Within vdW-DF-cx, Pt3S4 (space group C2/m) is found to have a cell volume (Z = 2) of 234.7 Å³.
Within DFT (LDA), YAu4Hg2 (space group I4/mmm) is found to have a cell volume V (14 atoms) of 271.4 Å³.
SnSi3 (space group P-3m1) was studied in DFT-r2SCAN, where its volume of the unit cell equals 187.7 Å³ and its number of atoms in the cell equals 8.
Within DFT-r2SCAN, MgScZrN3 (space group C2/m) is found to have a conventional cell volume (24 atoms) of 274.6 Å³.
Within RPBE, baghdadite (ZrCa3Si2O9) is found to have a cell volume of 831.6 Å³ and a number of atoms in the cell of 60.
Ga4In10Se21 (space group P31c) was studied in r²SCAN+rVV10, where its cell volume V equals 1896 Å³ and its number of formula units Z equals 2.
Pr5P4S (space group Immm) was studied in DFT-PBEsol, where its conventional cell volume (Z = 2) equals 471.2 Å³.
calcium ferrite-type Sc2SrO4 was studied in HSE12s, where its unit cell volume (28 atoms) equals 344.3 Å³.